DFT results

formula & symmetry & theory & remark & energy relative to the fluorite structure [meV/atom] \\
\hline
TiH2 & P42/mnm & PET-OMat-S (machine-learned potential) & doubtful: it relaxed to a cell whose proportions differ from the given one's by over 8% & 229.4 \\